First-principles data

r²SCAN predicts that triclinic NiS₂O₇ in P1̄, #2 has a net moment of 0.20 μB/atom.
r²SCAN predicts that orthorhombic Zr₂TiN₃ (zirconium titanium nitride) in Immm, #71 has a states at the Fermi level of 0.38 per eV per atom.
PBEsol with spin–orbit coupling predicts that filled skutterudite Pt₄SrGe₁₂ has a phonon-limited resistivity at 300 K of 92.0 μΩ cm.
mBEEF predicts that a (010) slab of orthorhombic InGaAl₃Sb₅ (indium gallium aluminum antimonide) in Imm2, #44 (4.4 Å thin film) has a computed smallest direct gap of 1.247 eV.
r²SCAN gives La3Ga2 in I4/mmm (-1.5% biaxial strain in the (001) plane) a lattice constant a of 3.801 Å, a lattice constant c of 19.51 Å, a density of 6.553 g/cm³, a mean distance to the nearest neighbour of 3.211 Å, a shortest distance from La to its first shell of neighbours of 3.185 Å and a longest distance from La to its first shell of neighbours of 4.163 Å.
r2SCAN+rVV10 gives PdCoO₂(011̄2) (R3̄m) on a Cu₂HgSiSe₄(010) (Pmn2₁) substrate (remark: this method failed a lab check: work of separation) a work of separation of 0.69 J/m².
r²SCAN gives tetragonal ZnTiN₂ (zinc titanium nitride) in I4̄2d, #122 (for T = 300 K) a lattice thermal conductivity (a) of 27 W/(m K), a lattice thermal conductivity (b) of 27 W/(m K) and a lattice thermal conductivity (c) of 30 W/(m K).
vdW-DF-cx gives Heusler AlNbNi₂ a net moment of 0.00 μB/atom.
In the lab, NiO (Fm-3m) shows a C44 of 105 GPa (NaCl-type, 296 K). vdW-DF2 predicts that bunsenite (NiO) has an elastic constant C33 of 280 GPa, an elastic constant C44 of 67.6 GPa and an elastic constant C66 of 67.6 GPa.
r²SCAN gives orthorhombic La-Cu-Al compound La₂CuAl₃ in Fmmm, #69 a computed band gap of 0.00 eV.
r2SCAN+rVV10 gives rhombohedral SrCa₂N (strontium calcium nitride) in R3̄m, #166 a colour CIELAB (L*) of 68, a colour CIELAB (a*) of 4, a colour CIELAB (b*) of 21 and a colour CIELAB (C*) of 21.
r²SCAN predicts that Rb3NpF8 in I4/mmm has a net moment of 0.17 μB/atom.
r²SCAN gives tetragonal Zr-Ti-Cu compound ZrTiCu in I4mm, #107 a plasma frequency of 3.37 eV, a rms Fermi velocity of 3.93 ×10⁵ m/s, a resistivity times mean free path of 17.7 ×10⁻¹⁶ Ω m², a lowest plasma frequency of 2.78 eV, a highest plasma frequency of 3.63 eV and a resistivity times mean free path along best axis of 15.2 ×10⁻¹⁶ Ω m².
r²SCAN predicts that a (001) slab of triclinic RbZn₂HP₂O₈ in P1̄, #2 (top layer H, then O and PO, from the bulk band edges) has a surface electron affinity of 1.55 eV.
r2SCAN+rVV10 with HSE06 band edges gives lithium on the mercury site (Li_Hg) in monoclinic HgCd₂S₃ (mercury cadmium sulfide) in Cc, #9 (growth conditions most conducive to defect formation) a formation energy with Fermi level at valence band top (charge +1) of 1.06 eV, a formation energy with Fermi level at valence band top (charge 0) of 1.10 eV and a formation energy with Fermi level at valence band top (charge -1) of 1.16 eV.
r²SCAN gives the (302) surface of SrTb2O4 in Pnma a surface energy of 1.22 J/m2.
r2SCAN with spin–orbit coupling gives electrons in Ba3YInS6 in R-3c a Seebeck coefficient at 600 K (doping 1e+18 per cm³) of -649 μV/K, a Seebeck coefficient at 600 K (doping 1e+19 per cm³) of -452 μV/K, a Seebeck coefficient at 600 K (doping 1e+20 per cm³) of -269 μV/K and a Seebeck coefficient at 600 K (doping 1e+21 per cm³) of -120 μV/K.
r2SCAN with spin–orbit coupling gives orthorhombic MnFeSb (manganese iron antimonide) in Pnma, #62 a magnetic anisotropy constant of 0.81 MJ/m³, a magnetic anisotropy energy of 0.14 meV per magnetic atom, a magnetic anisotropy field of 2.3 T, a magnetic hardness parameter of 1.15, a bound on the energy product of 153 kJ/m³ and a spin magnetisation of 0.88 T.
r2SCAN with spin–orbit coupling predicts that hole-type charge carriers in orthorhombic Na₂S·5H₂O in Cmcm, #63 (remark: The holes are so heavy that they may hop rather than move in bands, which the calculation assumes) has a Seebeck coefficient at 900 K (doping 1e+18 per cm³) of 850 μV/K, a Seebeck coefficient at 900 K (doping 1e+19 per cm³) of 651 μV/K, a Seebeck coefficient at 900 K (doping 1e+20 per cm³) of 452 μV/K and a Seebeck coefficient at 900 K (doping 1e+21 per cm³) of 253 μV/K.
When Ni2P2O7 (β, C2/m) is measured, the density is 4.1698 g/cm³ (single crystal, 853 K, X-ray density, high-temperature Weissenberg X-ray). r2SCAN+U gives alpha-Ni₂P₂O₇ a density of 4.09 g/cm³ and an energy above competing phases of -12 meV/atom.
r²SCAN predicts that La3Mg2Au3Al in Amm2 has an elastic constant (C11) of 98.6 GPa, an elastic constant (C12) of 61.9 GPa, an elastic constant (C13) of 63.5 GPa, an elastic constant (C22) of 88.6 GPa, an elastic constant (C23) of 43.2 GPa and an elastic constant (C33) of 89.8 GPa.
GFN1-xTB (tight binding) gives rhombohedral AlB₃N₃P in R3m, #160 a lowest optical phonon at the zone centre (negative if imaginary) of 135.3 cm⁻¹.
PET-MAD-S 1.6 (machine-learned potential) predicts that matlockite-type BaFCl in P4/nmm (+1.2% shear strain between [001] and [110]) has a lowest optical phonon at the zone centre (negative if imaginary) of 80.41 cm⁻¹.
r2SCAN+SOC gives trigonal Ba-Pt-In-Sn compound Ba₂Pt₄InSn in P3̄m1, #164 (remark: doubtful) a density of states within about 0.2 eV of the Fermi level of 0.452 states/eV per atom.
PBEsol+DMFT predicts that orthorhombic TiGaSi (titanium gallium silicide) in Cmcm, #63 (-0.8% strain applied along the [010] axis) has a largest lasting moment of a d shell in the paramagnet of 0.133 μB, a largest instantaneous moment of a d shell of 1.635 μB and a mass enhancement of the quasiparticles of 1.131.
r²SCAN gives tetragonal Cu₂NiGe (copper nickel germanide) in I4/mmm, #139 an elastic constant (C11) of 207 GPa, an elastic constant (C12) of 177 GPa, an elastic constant (C13) of 128 GPa, an elastic constant (C33) of 219 GPa, an elastic constant (C44) of 62.9 GPa and an elastic constant (C66) of 102 GPa.
r²SCAN gives cubic CmO₂ in Fm3̄m, #225 (under biaxial strain of -1.5% in the (111) plane, other dimensions fixed) a net moment of 2.00 μB/atom.
r²SCAN gives tetragonal V-Pd-Pt compound V₃PdPt₁₂ in P4/mmm, #123 an energy of formation of -0.42 eV/atom.
PET-OMat-S (machine-learned potential) gives tetragonal Ta₂AuCuAg₄Te₈ in I4̄m2, #119 an elastic constant C44 of 10.81 GPa and a Poisson's ratio (Hill average) of 0.314.
r²SCAN gives hexagonal Sr-Pd-Ga compound SrPd₆Ga₄ in P6̄m2, #187 a plasma frequency of 3.90 eV, a rms Fermi velocity of 5.13 ×10⁵ m/s, a resistivity times mean free path of 18.5 ×10⁻¹⁶ Ω m², a lowest plasma frequency of 3.88 eV, a highest plasma frequency of 3.91 eV and a resistivity times mean free path along best axis of 17.6 ×10⁻¹⁶ Ω m².
r²SCAN predicts that tetragonal La₂Rh₄BiAs₃ (lanthanum rhodium bismuth arsenide) in P4̄m2, #115 has a resistivity times mean free path along worst axis of 29.6 ×10⁻¹⁶ Ω m².
r²SCAN predicts that a (101̄) slab of monoclinic Li-Mg-Ag compound LiMgAg₃ in P2₁/m, #11 has a surface energy of 0.89 J/m2.